DFT results

TM gives NaInS2 (I-42d) (remark: doubtful: it relaxed to a cell whose proportions differ from the given one's by over 8%) a volume of the unit cell (16 atoms) of 402.2 Å³.